Computed values

triclinic V4Ni4Mg7O17 (space group No. 1); HSE06; unit-cell volume: 312.3 Å³; number of formula units Z: 1; volume per atom: 9.760 Å³